Calculated properties

monoclinic PbGeBr$_{4}$ (C2); r2SCAN+rVV10; unit cell volume: 393.3 Å³; number of formula units Z: 2
monoclinic ZnMg$_{2}$O$_{3}$ (P2$_{1}$/m); DFT (r2SCAN); volume of the unit cell (Z = 2): 113.2 Å³
MgCuO2 (P3m1); MACE-MPA-0 (machine-learned potential); unit cell volume (16 atoms): 191.5 Å³
breithauptite (nickel antimonide); DFT (PBEsol); conventional cell volume: 67.37 Å³; number of atoms in the cell: 4
AuIn2 (Fm-3m); DFT (PBE); volume of the unit cell (12 atoms): 299.3 Å³; volume per atom: 24.94 Å³
trigonal Ru$_{2}$SrO$_{6}$ (P$\bar{3}$1m); hybrid DFT (HSE06); cell volume (9 atoms): 123.2 Å³
tetragonal Pt$_{3}$LaP (I4mm); DFT (r2SCAN); volume of the unit cell (Z = 2): 183.3 Å³; volume per atom: 18.33 Å³
Sc3YIn2Al3N9 (P31m); DFT (PBEsol); unit cell volume: 195.8 Å³; number of formula units Z: 1
orthorhombic NiSc$_{2}$Si (Amm2); r2SCAN+rVV10; unit cell volume: 138.3 Å³; number of formula units Z: 2; volume per atom: 17.29 Å³
orthorhombic rubidium tetracyanoplatinate (Imma); DFT (r2SCAN); conventional cell volume (Z = 4): 928.4 Å³
tetragonal lutetium tantalate (P$\bar{4}$m2); DFT (PBE); cell volume (Z = 1): 68.13 Å³
trigonal GaMgNaH$_{6}$ (P$\bar{3}$1c); DFT (r2SCAN); unit cell volume: 198.5 Å³; number of atoms in the cell: 18